With DFT (r2SCAN), we obtain for a random solid solution of Sc$_{3}$InN$_{0.75}$C$_{0.25}$ (Pm$\bar{3}$m) a mixing enthalpy of -4.6 meV/atom, a mixing enthalpy interaction parameter of -0.122 eV per shared site, a density of 4.87 g cm⁻³ and an excess volume over the linear Vegard interpolation between end members of -0.1 %.
Calculations on a random alloy of Mg0.5Cu0.5WO4 (P2/c) with DFT (r2SCAN) yield a mixing enthalpy of 7.9 meV/atom, a mixing enthalpy interaction parameter of 0.190 eV per shared site, a spin magnetisation per atom of 0.00 μB/atom, a density of 7.38 g cm⁻³ and an excess volume over the linear Vegard interpolation between end members of -0.8 %.
With DFT (r2SCAN), we obtain for a random alloy of Gd0.25Er0.75VO4 (I41/amd) a mixing enthalpy of 1.4 meV/atom, a mixing enthalpy interaction parameter of 0.046 eV per shared site, a net spin magnetic moment excluding Er 4f moments of 0.00 μB/atom, a density of 5.89 g cm⁻³ and an excess volume over the linear Vegard interpolation between end members of 0.0 %.
Calculations on a random solid solution of Hf$_{0.5}$Nb$_{0.5}$B$_{2}$ (P6/mmm) with DFT (r2SCAN) yield a mixing enthalpy of 0.0 meV/atom, a mixing enthalpy interaction parameter of 0.000 eV per shared site, a density of 9.13 g cm⁻³ and an excess volume over the linear Vegard interpolation between end members of -0.1 %.
Calculations on a random alloy of BaMo0.9W0.1O4 (I41/a) with DFT (r2SCAN) yield a mixing enthalpy of 0.0 meV/atom, a mixing enthalpy interaction parameter of 0.002 eV per shared site, a density of 5.05 g cm⁻³ and an excess volume over the linear Vegard interpolation between end members of 0.0 %.
Calculations on a random solid solution of Zr$_{0.35}$Hf$_{0.65}$Se$_{3}$ (P2$_{1}$/m) with r2SCAN+rVV10 yield a mixing enthalpy of 0.0 meV/atom, a mixing enthalpy interaction parameter of 0.001 eV per shared site, a density of 6.72 g cm⁻³ and an excess volume over the linear Vegard interpolation between end members of 0.1 %.
Calculations on a random solid solution of Sr$_{3}$Si$_{0.125}$Ge$_{0.875}$O (Pnma) with r2SCAN+rVV10 yield a mixing enthalpy of 0.0 meV/atom, a mixing enthalpy interaction parameter of 0.000 eV per shared site, a density of 4.52 g cm⁻³ and an excess volume over the linear Vegard interpolation between end members of 0.0 %.
With DFT (r2SCAN), we obtain for a random alloy of Zr0.257Ce0.743O2 (Fm-3m) a mixing enthalpy of 24.8 meV/atom, a mixing enthalpy interaction parameter of 0.389 eV per shared site, a density of 6.85 g cm⁻³ and an excess volume over the linear Vegard interpolation between end members of 1.1 %.